{"compound": "Fe-Ir compound Fe5Ir3", "space_group": "#65", "method": "r2SCAN+rVV10", "total magnetic moment [μB/formula unit]": 18.47}
{"compound": "copper scandium gallium oxide (Cu3Sc2GaO6)", "space_group": "#182", "method": "r2SCAN", "net moment per formula unit [μB]": 0.00}
{"compound": "GdAs", "space_group": "Fm-3m", "method": "r2SCAN", "remark": "in its own antiferromagnetic order", "total magnetic moment per formula unit [μB]": 0.00}
{"compound": "ZnV2O6 (zinc metavanadate)", "space_group": "#5", "method": "r2SCAN", "net moment m per formula unit [Bohr magnetons]": 0.00}
{"compound": "thorium titanium hydride (ThTi2H6)", "space_group": "#146", "method": "PBEsol", "magnetic moment [μB/formula unit]": 0.00}
{"compound": "Sc-Zr-Ag-In compound ScZrAgIn", "space_group": "#216", "method": "r2SCAN", "magnetic moment [μB per formula unit]": 1.22}
{"compound": "PbGdV2O5", "space_group": "P4/mmm", "method": "SCAN", "remark": "another spin order may be lower", "net moment [μB/formula unit]": 10.21}
{"compound": "CaC2", "space_group": "I4/mmm", "method": "r2SCAN", "total magnetic moment [μB per formula unit]": 0.00}
{"compound": "potassium platinum sulfide (KPt2S3)", "space_group": "#166", "method": "r2SCAN+rVV10", "total magnetic moment per formula unit [μB]": 0.00}
{"compound": "manganese zinc boride (MnZnB)", "space_group": "#65", "method": "PBEsol+SOC", "remark": "another spin order may be lower", "total magnetic moment [μB/formula unit]": 0.55}
{"compound": "NpMn2Si2", "space_group": "I4/mmm", "method": "r2SCAN", "net moment [μB/formula unit]": 0.00}
{"compound": "indium manganese copper fluoride (In2MnCuF6)", "space_group": "#225", "method": "r2SCAN", "remark": "doubtful; another spin order may be lower", "magnetic moment [μB per formula unit]": 4.0}